Sc$_{2}$In$_{3}$ [P4/m], neutral indium vacancy (next to 4 In and 8 Sc), supercell size: 30 atoms | r2SCAN meta-GGA | mean outward shift of the defect site's first shell of neighbours: -0.037 Å | largest shift of a host atom: 0.173 Å
Co2AuSn [Pmmm], neutral Co vacancy (site 1 of 2), under +1% of biaxial strain in the (100) plane ({110} on the underlying tetragonal axes), 32-atom cell | DFT (PBEsol) | mean outward shift of the defect site's first shell of neighbours: 0.003 Å | largest shift of a host atom: 0.116 Å
YSc$_{2}$RhAl$_{3}$Si$_{2}$ [Amm2], neutral yttrium antisite on the aluminum site (site 2 of 2), supercell size: 36 atoms | r2SCAN meta-GGA | mean outward shift of the defect site's first shell of neighbours: 0.093 Å | largest shift of a host atom: 0.150 Å
Fe$_{2}$Co [I4/mmm], neutral cobalt vacancy, supercell size: 27 atoms | r2SCAN meta-GGA | mean outward shift of the defect site's first shell of neighbours: -0.076 Å | largest shift of a host atom: 0.076 Å
WMo$_{3}$C$_{2}$ [P2], neutral carbon vacancy (site 4 of 4), supercell size: 24 atoms | r2SCAN meta-GGA | mean outward shift of the defect site's first shell of neighbours: -0.046 Å | largest shift of a host atom: 0.063 Å
La$_{2}$Pt$_{4}$SnSi$_{3}$ [P$\bar{4}$m2], neutral silicon vacancy (5-fold site), supercell size: 30 atoms | DFT (PBEsol) | mean outward shift of the defect site's first shell of neighbours: 0.045 Å | largest shift of a host atom: 0.214 Å
RhHg$_{2}$ [P4/mmm], neutral mercury vacancy, supercell size: 24 atoms | r2SCAN meta-GGA | mean outward shift of the defect site's first shell of neighbours: -0.062 Å | largest shift of a host atom: 0.137 Å
Ba$_{2}$GeBi$_{5}$ [I4mm], neutral germanium vacancy, supercell size: 32 atoms | r2SCAN meta-GGA | mean outward shift of the defect site's first shell of neighbours: -0.073 Å
In5P3Sb2 [C2], neutral P-on-Sb antisite, 40-atom cell | r2SCAN meta-GGA | mean outward shift of the defect site's first shell of neighbours: -0.197 Å | largest shift of a host atom: 0.205 Å